First-principles data

crystal; symmetry; functional; result
RaPuO₄(OH)·H₂O; P1̄, triclinic; DFT (r2SCAN); "cell volume 297.7 Å³; number of formula units Z 2; volume per atom 13.53 Å³"
K₂TeBr₄; I4/mmm, tetragonal; AM05; "cell volume 530.0 Å³; number of formula units Z 2"
InPF6; R-3; DFT (r2SCAN); "cell volume (hexagonal axes) 346.3 Å³; number of formula units Z 3; volume per atom 14.43 Å³"
CaCs₃F₇; Cm, monoclinic; DFT (r2SCAN); "cell volume 525.4 Å³; number of atoms in the cell 22"
AlZnSiP₃; Cm, monoclinic; LAK; "cell volume 480.7 Å³; number of atoms in the cell 24"
In₃Ni₂RuMg₃; P6̄2m, hexagonal; optB88-vdW; "cell volume 158.7 Å³; number of formula units Z 1"
WLaO₄; I4₁/a, tetragonal; PET-MAD-S 1.6 (machine-learned potential); "cell volume (Z = 4) 342.2 Å³; volume per atom 14.26 Å³"
I₃F; Cmc2₁, orthorhombic; PET-MAD-S 1.6+D3(BJ) (machine-learned potential); cell volume (Z = 4) 580.0 Å³
rhombohedral LaOF; R3̄m, rhombohedral; DFT (r2SCAN); "cell volume (hexagonal axes) 287.1 Å³; number of formula units Z 6"
V₃TiO₆; R3, rhombohedral; DFT (PBEsol); "cell volume (hexagonal axes) 290.4 Å³; number of atoms in the cell 30; volume per atom 9.678 Å³"
Cr₂Na₂SiSe₆; C2/m, monoclinic; DFT (r2SCAN); "cell volume 485.8 Å³; number of formula units Z 2"
Mn₃VSe₆; R3̄, rhombohedral; DFT (r2SCAN); "cell volume (hexagonal axes, Z = 3) 627.8 Å³; volume per atom 20.93 Å³"
Fe₅B₂Si; I4/mcm, tetragonal; DFT (PBE); cell volume (Z = 4) 312.4 Å³
Al₂GaN₃; I4̄m2, tetragonal; r2SCAN+D3(BJ); "cell volume 127.7 Å³; number of atoms in the cell 12"
SnAg₂BeS₄; I4̄, tetragonal; BEEF-vdW; cell volume (Z = 2) 353.6 Å³
CoIrZrMg; P4₂/mmc, tetragonal; DFT (r2SCAN); "cell volume (Z = 2) 123.6 Å³; volume per atom 15.45 Å³"
CoScGe; P6̄2m, hexagonal; DFT (r2SCAN); "cell volume (Z = 3) 135.5 Å³; volume per atom 15.06 Å³"
Ge2InSbSe5; R3m; DFT-LDA; cell volume (hexagonal axes, Z = 3) 639.4 Å³
AlMo; Cmcm, orthorhombic; DFT (PBEsol); cell volume (Z = 4) 119.5 Å³
SnIn₂S; I4̄2d, tetragonal; r2SCAN+rVV10; "cell volume 488.5 Å³; number of atoms in the cell 16"
Al₃Ga₄N₂As₅; R3m, rhombohedral; PET-OMAD-S (machine-learned potential); cell volume (hexagonal axes, 42 atoms) 800.3 Å³
NaGdSe2; R-3m; hybrid DFT (HSE06); "cell volume (hexagonal axes) 315.7 Å³; number of atoms in the cell 12"
Ga₂In₂PSb₃; P3m1, trigonal; PET-OMat-S (machine-learned potential); "cell volume 245.6 Å³; number of formula units Z 1; volume per atom 30.71 Å³"
BaGeZr2O6; Pmm2; SevenNet-l3i5 (machine-learned potential); "cell volume (10 atoms) 151.6 Å³; volume per atom 15.16 Å³"
ordered In₀.₅Al₀.₂₅Ga₀.₂₅S₀.₂₅Se₀.₇₅; Pm, monoclinic; PET-MAD-S 1.6+D3(BJ) (machine-learned potential); cell volume (8 atoms) 207.7 Å³
ScPt2Sn; I4/mmm; rev-vdW-DF2; "cell volume 145.7 Å³; number of atoms in the cell 8"
FeRh2Al4; I4/mmm; r2SCAN-L; "cell volume 198.7 Å³; number of formula units Z 2"
Zn3SSe2; R3; Stillinger-Weber (force field); cell volume (hexagonal axes, Z = 6) 787.0 Å³
Sn₃CuNi₁₆GePTeSe; I4mm, tetragonal; DFT (r2SCAN); cell volume (Z = 2) 625.9 Å³
Sn₂Ge₃S₂Se₃; Cm, monoclinic; MACE-MPA-0 (machine-learned potential); "cell volume 486.0 Å³; number of formula units Z 2"
SnGaInLa; Pmmm, orthorhombic; DFT (r2SCAN); cell volume (Z = 1) 102.4 Å³
W₃Ta₂Hf; P3̄m1, trigonal; SCAN+rVV10; "cell volume 100.5 Å³; number of atoms in the cell 6"